InPdRhLa [P6̄m2, No. 187] | r²SCAN | plasma energy ħω_p 3.88 eV | √⟨v_F²⟩ 4.94 ×10⁵ m/s | ρλ 16.7 ×10⁻¹⁶ Ω m² | ħω_p,min 2.93 eV | ωp,max 4.27 eV | figure of merit ρλ along the optimal transport axis 14.2 ×10⁻¹⁶ Ω m²